DFT results

Q: What does r²SCAN give for HfMnFe4 (F-43m)?
A: The cohesive energy is 4.84 eV/atom, the states at Fermi level is 0.61 per eV per atom, the unenhanced Sommerfeld coefficient is 8.64 mJ/(mol K²), the density is 9.45 g/cm³ and the formation energy with spin-orbit coupling is -0.133 eV/atom.

Task: estimate the r²SCAN result for ZnWV2 (P4/mmm).
Answer: cohesive energy 4.73 eV/atom, states at Fermi level 0.25 per eV per atom, unenhanced Sommerfeld coefficient 2.36 mJ/(mol K²), density 10.24 g/cm³ and formation energy with spin-orbit coupling -0.024 eV/atom